DFT results

Compound	Symmetry	Functional	Result
NaCuO	I4/mmm, No. 139	HSE	total spin moment 0.00 μB per formula unit
FeRu2	I4/mmm, No. 139	GAM	magnetic moment 0.00 μB per formula unit
YPt3Al2	Imma	r²SCAN	net magnetisation per formula unit 0.00 Bohr magnetons
V5Ru4Pt	P4/mmm, No. 123	r²SCAN	total spin moment per formula unit 5.96 μB
ZrBr2	R-3m, No. 166	r²SCAN+rVV10	magnetic moment 0.00 μB/formula unit
BaSr3Fe4O11	Cmmm	r²SCAN+U	magnetic moment 0.00 μB per formula unit
BeHfTe	P4/nmm, No. 129	r²SCAN+rVV10	total spin moment 0.00 μB/formula unit
La4FeCo3Si4	I-42m, No. 121	PW91	total magnetic moment per formula unit 0.38 μB
PtBi2	Pbca, No. 61	r²SCAN	magnetic moment 0.00 μB/formula unit
ZnInAsSe	R3m, No. 160	HSE06+D3	magnetic moment 0.00 μB per formula unit
RbLiFe2O4	I4/mmm, No. 139	r²SCAN+U	total magnetic moment 0.00 μB/formula unit
SiOSe	P21/c	r²SCAN+rVV10	net moment per formula unit 0.00 μB